Simulation summary

DFT-r2SCAN predicts that the Gd-Ir-Cd compound Gd4IrCd (No. 216) has a Bader partial charge averaged over Gd sites of 0.94 e, a Bader partial charge averaged over Ir sites of -2.50 e and a Bader partial charge averaged over Cd sites of -1.27 e.

r2SCAN+U predicts that Li2MnCr2Ti2(PO4)6 (No. 2) has a Bader partial charge averaged over Li sites of 0.92 e, a Bader partial charge averaged over Mn sites of 1.63 e, a Bader partial charge averaged over Cr sites of 2.01 e, a Bader partial charge averaged over Ti sites of 2.51 e, a Bader partial charge averaged over P sites of 3.90 e and a Bader partial charge averaged over O sites of -1.50 e.

DFT-r2SCAN predicts that IrPt2Zn3 (Cmmm) has a Bader partial charge averaged over Ir sites of -0.67 e, a Bader partial charge averaged over Pt sites of -0.66 e and a Bader partial charge averaged over Zn sites of 0.66 e.

DFT-r2SCAN predicts that Y8GeSe4S3 (No. 166) has a Bader partial charge averaged over Y sites of 1.72 e, a Bader partial charge averaged over Ge sites of -2.24 e, a Bader partial charge averaged over Se sites of -1.56 e and a Bader partial charge averaged over S sites of -1.77 e.